{"compound": "TaNbAs2", "space_group": "Imm2", "method": "DFT (PBEsol)", "ΔEf [eV/atom]": -0.68}
{"compound": "NaAcW2O8", "space_group": "I-4", "method": "DFT (r2SCAN)", "ΔEf [eV/atom]": -2.76}
{"compound": "ScRhGa4", "space_group": "Cmcm, orthorhombic", "method": "DFT (r2SCAN)", "ΔEf [eV/atom]": -0.58}
{"compound": "SrCo4Si6", "space_group": "I-42m, tetragonal", "method": "DFT (r2SCAN)", "ΔEf [eV/atom]": -0.31}
{"compound": "VPtNi", "space_group": "P-6m2, hexagonal", "method": "PET-OMat-S (machine-learned potential)", "ΔEf [eV/atom]": -0.35}
{"compound": "AgInO(AsO4)", "space_group": "P-1, triclinic", "method": "r²SCAN+rVV10", "ΔEf [eV/atom]": -1.24}
{"compound": "α-Al4SiC4", "method": "hybrid DFT (HSE06)", "ΔEf [eV/atom]": -0.15}
{"compound": "Sr3Ca3Au4", "space_group": "Amm2, orthorhombic", "method": "DFT (r2SCAN)", "ΔEf [eV/atom]": -0.70}
{"compound": "GdNi2Si2", "space_group": "I4/mmm, tetragonal", "method": "DFT (r2SCAN)", "ΔEf [eV/atom]": -0.84}
{"compound": "Sr2PbO4-type Cd2SnO4", "method": "r²SCAN, corrected for spin-orbit coupling", "ΔEf [eV/atom]": -1.54}
{"compound": "Bi4O4TeSe", "space_group": "Cmmm, orthorhombic", "method": "DFT (r2SCAN)", "ΔEf [eV/atom]": -1.02}
{"compound": "rock-salt ZrS", "space_group": "Fm-3m", "method": "PET-OMat-S (machine-learned potential)", "ΔEf [eV/atom]": -1.38}
{"compound": "RbCuSe", "space_group": "P-6m2, hexagonal", "method": "r²SCAN+rVV10", "ΔEf [eV/atom]": -0.78}
{"compound": "TlSn2Cl6", "space_group": "C2/m, monoclinic", "method": "r²SCAN+rVV10", "ΔEf [eV/atom]": -1.14}
{"compound": "La4Ag3Li", "space_group": "Pmm2", "method": "DFT (r2SCAN)", "ΔEf [eV/atom]": -0.16}
{"compound": "Mn2Pd4Pt3", "space_group": "C2/m, monoclinic", "method": "DFT (r2SCAN)", "ΔEf [eV/atom]": -0.36}
{"compound": "Ag7TlSe", "space_group": "P4/nmm", "method": "r²SCAN+rVV10", "ΔEf [eV/atom]": -0.09}
{"compound": "Al4PN2Sb", "space_group": "P-4m2, tetragonal", "method": "DFT (PBEsol)", "ΔEf [eV/atom]": -0.54}
{"compound": "Ti2Co8Zn3InGa2", "space_group": "I4/mmm", "method": "DFT (PBEsol)", "ΔEf [eV/atom]": -0.27}
{"compound": "Na3AlF6", "space_group": "P21/c, monoclinic", "experimental value": "formation enthalpy = -3301.2 kJ/mol", "method": "r²SCAN-L", "ΔEf [eV/atom]": -3.26}
{"compound": "CaY2HfSe6", "space_group": "C2/m, monoclinic", "method": "r²SCANh", "ΔEf [eV/atom]": -2.07}
{"compound": "KAg5F6", "space_group": "C2/m, monoclinic", "method": "DFT (r2SCAN)", "ΔEf [eV/atom]": -1.43}
{"compound": "LaIrSiC", "space_group": "P4/nmm, tetragonal", "method": "DFT (r2SCAN)", "ΔEf [eV/atom]": -0.78}
{"compound": "GaAlNP", "space_group": "R3m", "method": "WC", "ΔEf [eV/atom]": -0.41}